Zn5STe4 in #119 by PET-OMAD-S (machine-learned potential) => shear modulus (Hill average) 25.15 GPa, Young's modulus (Hill average) 65.06 GPa, elastic constant C11 93.09 GPa, elastic constant C12 23.71 GPa, elastic constant C13 41.65 GPa, elastic constant C33 73.01 GPa
luzonite Ga3AlAs4, interstitial H, in the growth that favours it most by r²SCAN with HSE06 band edges => formation energy with Fermi level at valence band top (charge +1) 1.33 eV, formation energy with Fermi level at valence band top (charge 0) 2.70 eV, formation energy with Fermi level at valence band top (charge -1) 3.11 eV
Rb2AgPdF6 in Fm-3m by DFT-HSE06 => calculated gap of one spin 3.37 eV
RbYSe2 in #160 by WC (remark: doubtful: it includes the strain energy of another functional's geometry) => formation energy -1.75 eV per atom
Ca2MnAu4Ga3 in #115 by DFT-r2SCAN => electrons per atom (filled shells, Mn 3d) 5.4, band centre from the Fermi level (filled shells, Mn 3d) -3.55 eV, electrons per atom (filled shells, Au 5d) 9.6, band centre from the Fermi level (filled shells, Au 5d) -5.21 eV, electrons per atom (filled shells, Ga 4s) 1.5, band centre from the Fermi level (filled shells, Ga 4s) -6.56 eV
V3CrSe8 in #166, 2D sheet, 2 layers by PBEsol+DMFT => largest lasting moment of a d shell in the paramagnet 2.752 μB, largest instantaneous moment of a d shell 3.103 μB
La6RhIr2Au in R3 by DFT-r2SCAN => wavelength (dip in reflectance) 490 nm, reflectance (dip in reflectance) 41 %
Li3PoO3(OH) in P21/m by r²SCAN+rVV10 shifted to the HSE06 gap => onset of direct absorption at 1 per μm 5.13 eV, calculated onset above band gap 0.36 eV, onset of direct absorption at 10 per μm 5.18 eV, direct absorption at 589 nm 0.00 per μm, efficiency of an ideal solar cell 0.5 μm thick by direct absorption 0.0 %